r2SCAN+rVV10 run on Y8Ge3TeSe4 [R-3m] finished: unscreened intraband plasma energy = 3.55 eV, lowest plasmon excitation energy = 16.07 eV, solar-weighted absorptance of an optically thick sample = 62 %, luminous transmittance T_lum for a 10 nm thin film = 45 %, bandwidth of hyperbolic dispersion = 0.00 eV, absorptive part ε2 of the interband dielectric function averaged from 800 to 2500 nm = 4.6
r2SCAN+rVV10 run on In6SnBi2 [Amm2] finished: unscreened intraband plasma energy = 4.84 eV, minimum unscreened ħω_p over polarizations = 4.66 eV, lowest plasmon excitation energy = 11.49 eV, plasmonic figure of merit −ε′/ε″ at 633 nm = 0.73, solar-weighted absorptance of an optically thick sample = 23 %, luminous transmittance T_lum for a 10 nm thin film = 12 %
r²SCAN run on Ba2PdAu [P21/m] finished: unscreened intraband plasma energy = 3.69 eV, minimum unscreened ħω_p over polarizations = 3.16 eV, lowest plasmon excitation energy = 7.86 eV, solar-weighted absorptance of an optically thick sample = 54 %, luminous transmittance T_lum for a 10 nm thin film = 39 %, bandwidth of hyperbolic dispersion = 0.00 eV
r²SCAN run on La2PdPt4Ga3 [P-4m2] finished: unscreened intraband plasma energy = 3.58 eV, minimum unscreened ħω_p over polarizations = 3.06 eV, lowest plasmon excitation energy = 12.75 eV, plasmonic figure of merit −ε′/ε″ at 633 nm = 0.23, solar-weighted absorptance of an optically thick sample = 41 %, luminous transmittance T_lum for a 10 nm thin film = 33 %
r²SCAN run on Ti5Co4In [P4/mmm] finished: unscreened intraband plasma energy = 3.17 eV, minimum unscreened ħω_p over polarizations = 2.51 eV, lowest plasmon excitation energy = 14.94 eV, solar-weighted absorptance of an optically thick sample = 47 %, luminous transmittance T_lum for a 10 nm thin film = 21 %, bandwidth of hyperbolic dispersion = 0.00 eV
r²SCAN run on Y2MgRu2 [P4/mbm] finished: unscreened intraband plasma energy = 2.64 eV, minimum unscreened ħω_p over polarizations = 2.30 eV, lowest plasmon excitation energy = 12.49 eV, solar-weighted absorptance of an optically thick sample = 42 %, luminous transmittance T_lum for a 10 nm thin film = 17 %, bandwidth of hyperbolic dispersion = 0.00 eV
r²SCAN run on Sm9Sb5O5 [P4/n] finished: unscreened intraband plasma energy = 2.19 eV, minimum unscreened ħω_p over polarizations = 1.07 eV, lowest plasmon excitation energy = 1.02 eV, width of the transparency window above the plasmon = 0.00 eV, solar-weighted absorptance of an optically thick sample = 66 %, luminous transmittance T_lum for a 10 nm thin film = 41 %
r²SCAN run on Sr2MgAu3Ge4 [P-4m2] finished: unscreened intraband plasma energy = 4.25 eV, minimum unscreened ħω_p over polarizations = 3.06 eV, lowest plasmon excitation energy = 12.84 eV, plasmonic figure of merit −ε′/ε″ at 633 nm = 0.21, solar-weighted absorptance of an optically thick sample = 42 %, luminous transmittance T_lum for a 10 nm thin film = 40 %
r²SCAN run on CePd2Al3 [P6/mmm] finished: unscreened intraband plasma energy = 4.08 eV, plasmonic figure of merit −ε′/ε″ at 633 nm = 0.48, solar-weighted absorptance of an optically thick sample = 41 %, luminous transmittance T_lum for a 10 nm thin film = 42 %, absorptive part ε2 of the interband dielectric function averaged from 800 to 2500 nm = 27
r²SCAN run on Ca2IrBiN [P4/mmm] finished: unscreened intraband plasma energy = 5.57 eV, minimum unscreened ħω_p over polarizations = 3.74 eV, lowest plasmon excitation energy = 14.53 eV, plasmonic figure of merit −ε′/ε″ at 633 nm = 0.61, solar-weighted absorptance of an optically thick sample = 43 %
r²SCAN run on La3Ni7Al2 [R-3m] finished: unscreened intraband plasma energy = 2.81 eV, minimum unscreened ħω_p over polarizations = 2.43 eV, lowest plasmon excitation energy = 12.58 eV, plasmonic figure of merit −ε′/ε″ at 633 nm = 0.14, solar-weighted absorptance of an optically thick sample = 39 %, luminous transmittance T_lum for a 10 nm thin film = 23 %
r²SCAN run on NbCuAl [I4mm] finished: unscreened intraband plasma energy = 4.64 eV, minimum unscreened ħω_p over polarizations = 2.57 eV, lowest plasmon excitation energy = 17.62 eV, solar-weighted absorptance of an optically thick sample = 43 %, luminous transmittance T_lum for a 10 nm thin film = 25 %, bandwidth of hyperbolic dispersion = 0.09 eV
r²SCAN run on WMoCr [P3m1] finished: unscreened intraband plasma energy = 5.95 eV, minimum unscreened ħω_p over polarizations = 5.87 eV, lowest plasmon excitation energy = 11.73 eV, solar-weighted absorptance of an optically thick sample = 37 %, luminous transmittance T_lum for a 10 nm thin film = 13 %, bandwidth of hyperbolic dispersion = 0.00 eV
r²SCAN run on Y3Ag2Al7 [R-3m] finished: unscreened intraband plasma energy = 3.66 eV, minimum unscreened ħω_p over polarizations = 3.42 eV, lowest plasmon excitation energy = 13.91 eV, solar-weighted absorptance of an optically thick sample = 42 %, luminous transmittance T_lum for a 10 nm thin film = 15 %, bandwidth of hyperbolic dispersion = 0.00 eV
r²SCAN run on Pd3GeAs [Pmc21] finished: unscreened intraband plasma energy = 3.99 eV, minimum unscreened ħω_p over polarizations = 3.02 eV, lowest plasmon excitation energy = 14.84 eV, plasmonic figure of merit −ε′/ε″ at 633 nm = 0.24, solar-weighted absorptance of an optically thick sample = 38 %, luminous transmittance T_lum for a 10 nm thin film = 26 %
r²SCAN run on AcGa [Cmcm] finished: unscreened intraband plasma energy = 2.45 eV, minimum unscreened ħω_p over polarizations = 2.24 eV, lowest plasmon excitation energy = 11.23 eV, solar-weighted absorptance of an optically thick sample = 46 %, luminous transmittance T_lum for a 10 nm thin film = 22 %, bandwidth of hyperbolic dispersion = 0.00 eV
r²SCAN run on ScAlSi2 [I-4m2] finished: unscreened intraband plasma energy = 4.20 eV, minimum unscreened ħω_p over polarizations = 3.98 eV, lowest plasmon excitation energy = 17.37 eV, solar-weighted absorptance of an optically thick sample = 37 %, luminous transmittance T_lum for a 10 nm thin film = 11 %, bandwidth of hyperbolic dispersion = 0.00 eV
r²SCAN run on MgVCoRu [F-43m] finished: unscreened intraband plasma energy = 1.94 eV, lowest plasmon excitation energy = 16.87 eV, solar-weighted absorptance of an optically thick sample = 38 %, luminous transmittance T_lum for a 10 nm thin film = 10 %, absorptive part ε2 of the interband dielectric function averaged from 800 to 2500 nm = 42
r²SCAN run on MgCu4Ge [F-43m] finished: unscreened intraband plasma energy = 3.83 eV, lowest plasmon excitation energy = 14.24 eV, interband absorption onset energy = 0.56 eV, plasmonic figure of merit −ε′/ε″ at 633 nm = 0.81, solar-weighted absorptance of an optically thick sample = 30 %, luminous transmittance T_lum for a 10 nm thin film = 21 %
r²SCAN run on Mg2PtZn [Pmmn] finished: unscreened intraband plasma energy = 7.22 eV, minimum unscreened ħω_p over polarizations = 6.70 eV, lowest plasmon excitation energy = 12.25 eV, plasmonic figure of merit −ε′/ε″ at 633 nm = 1.2, solar-weighted absorptance of an optically thick sample = 23 %, luminous transmittance T_lum for a 10 nm thin film = 28 %
r²SCAN run on Ti5Rh4Zn [P4/mmm] finished: unscreened intraband plasma energy = 4.60 eV, minimum unscreened ħω_p over polarizations = 2.71 eV, lowest plasmon excitation energy = 12.16 eV, plasmonic figure of merit −ε′/ε″ at 633 nm = 0.02, solar-weighted absorptance of an optically thick sample = 43 %, luminous transmittance T_lum for a 10 nm thin film = 33 %
r²SCAN run on Ca2Ni3GaAs4 [P-4m2] finished: unscreened intraband plasma energy = 3.16 eV, minimum unscreened ħω_p over polarizations = 2.01 eV, lowest plasmon excitation energy = 16.51 eV, solar-weighted absorptance of an optically thick sample = 47 %, luminous transmittance T_lum for a 10 nm thin film = 40 %, bandwidth of hyperbolic dispersion = 0.00 eV
r²SCAN run on Y2Ga4Al3 [Cmce] finished: unscreened intraband plasma energy = 4.16 eV, minimum unscreened ħω_p over polarizations = 3.25 eV, lowest plasmon excitation energy = 14.40 eV, plasmonic figure of merit −ε′/ε″ at 633 nm = 0.26, solar-weighted absorptance of an optically thick sample = 33 %, luminous transmittance T_lum for a 10 nm thin film = 14 %
r²SCAN run on Y2Rh5GeB2 [P4/mbm] finished: unscreened intraband plasma energy = 3.00 eV, minimum unscreened ħω_p over polarizations = 1.57 eV, lowest plasmon excitation energy = 13.00 eV, solar-weighted absorptance of an optically thick sample = 47 %, luminous transmittance T_lum for a 10 nm thin film = 25 %, bandwidth of hyperbolic dispersion = 0.00 eV
r²SCAN run on WMo2 [P-3m1] finished: unscreened intraband plasma energy = 8.04 eV, minimum unscreened ħω_p over polarizations = 7.98 eV, lowest plasmon excitation energy = 10.97 eV, solar-weighted absorptance of an optically thick sample = 35 %, luminous transmittance T_lum for a 10 nm thin film = 15 %, bandwidth of hyperbolic dispersion = 0.00 eV
r²SCAN run on Pd8Ga [I4/mmm] finished: unscreened intraband plasma energy = 5.56 eV, minimum unscreened ħω_p over polarizations = 5.39 eV, plasmonic figure of merit −ε′/ε″ at 633 nm = 0.62, solar-weighted absorptance of an optically thick sample = 29 %, luminous transmittance T_lum for a 10 nm thin film = 25 %, bandwidth of hyperbolic dispersion = 0.00 eV
r²SCAN run on La2Pd4GaSn3 [P-4m2] finished: unscreened intraband plasma energy = 4.33 eV, minimum unscreened ħω_p over polarizations = 3.44 eV, lowest plasmon excitation energy = 12.59 eV, plasmonic figure of merit −ε′/ε″ at 633 nm = 0.45, solar-weighted absorptance of an optically thick sample = 40 %, luminous transmittance T_lum for a 10 nm thin film = 40 %
r²SCAN run on Ba3Ni3Ga8 [Immm] finished: unscreened intraband plasma energy = 3.13 eV, minimum unscreened ħω_p over polarizations = 2.86 eV, lowest plasmon excitation energy = 11.68 eV, plasmonic figure of merit −ε′/ε″ at 633 nm = 0.10, solar-weighted absorptance of an optically thick sample = 45 %, luminous transmittance T_lum for a 10 nm thin film = 27 %
r²SCAN run on Ti4AlN2 [Cmcm] finished: unscreened intraband plasma energy = 3.10 eV, minimum unscreened ħω_p over polarizations = 1.85 eV, lowest plasmon excitation energy = 15.79 eV, solar-weighted absorptance of an optically thick sample = 45 %, luminous transmittance T_lum for a 10 nm thin film = 24 %, bandwidth of hyperbolic dispersion = 0.00 eV
r²SCAN run on Lu2CoB6 [Pbam] finished: unscreened intraband plasma energy = 2.33 eV, minimum unscreened ħω_p over polarizations = 1.68 eV, lowest plasmon excitation energy = 19.73 eV, solar-weighted absorptance of an optically thick sample = 53 %, luminous transmittance T_lum for a 10 nm thin film = 29 %, bandwidth of hyperbolic dispersion = 0.00 eV
r²SCAN run on Ca2Pt [P-62m] finished: unscreened intraband plasma energy = 2.42 eV, lowest plasmon excitation energy = 9.71 eV, plasmonic figure of merit −ε′/ε″ at 633 nm = 0.64, solar-weighted absorptance of an optically thick sample = 42 %, luminous transmittance T_lum for a 10 nm thin film = 44 %, bandwidth of hyperbolic dispersion = 0.00 eV
r²SCAN run on BaPt6Ga4 [P-6m2] finished: unscreened intraband plasma energy = 3.82 eV, minimum unscreened ħω_p over polarizations = 3.72 eV, lowest plasmon excitation energy = 12.55 eV, plasmonic figure of merit −ε′/ε″ at 633 nm = 0.14, solar-weighted absorptance of an optically thick sample = 42 %, luminous transmittance T_lum for a 10 nm thin film = 24 %